Task: estimate the GGA-PBEsol result for BaTiO3 [Amm2].
Answer: volume of the conventional unit cell (10 atoms) 126.9 Å³

Task: estimate the r²SCAN result for Ag9InSn2 [No. 187].
Answer: unit cell volume 231.7 Å³ and number of formula units Z 1

Q: What does HSE give for Hf2MoNi [No. 123]?
A: The cell volume is 68.66 Å³ and the number of atoms in the cell is 4.

Q: What does r2SCAN+D3(BJ) give for V5InB2 [Immm]?
A: The unit cell volume is 201.7 Å³, the number of formula units Z is 2 and the volume per atom is 12.60 Å³.